{"formula": "TiTaNiPt", "sg": "P4mm", "xc": "DFT-r2SCAN", "energy above hull [meV/atom]": 102, "cohesive energy [eV/atom]": 6.29, "states at Fermi level [per eV per atom]": 0.53, "unenhanced Sommerfeld coefficient [mJ/(mol K²)]": 5.00, "density [g/cm³]": 13.38, "formation energy with spin-orbit coupling [eV/atom]": -0.542}
{"formula": "Hf₆MnGe₂", "sg": "P6̄2m", "xc": "DFT-r2SCAN", "energy above hull [meV/atom]": 63, "cohesive energy [eV/atom]": 5.91, "states at Fermi level [per eV per atom]": 0.53, "unenhanced Sommerfeld coefficient [mJ/(mol K²)]": 11.25, "density [g/cm³]": 12.13, "formation energy with spin-orbit coupling [eV/atom]": -0.451}
{"formula": "KBa₅Po(BO₃)₃", "sg": "I4/mcm", "xc": "r2SCAN, harmonic", "ratio of the lowest phonon gap's upper edge to its lower (1 if there is no gap) by r2SCAN": 1.87, "zero-point energy by r2SCAN [meV per atom]": 68.3, "vibrational entropy at 298 K by r2SCAN [J/(mol K)]": 534}
{"formula": "FeSi2", "sg": "P4/mmm", "xc": "PBEsol+DMFT", "electronic heat capacity coefficient γ [mJ/(mol K²)]": 2.454}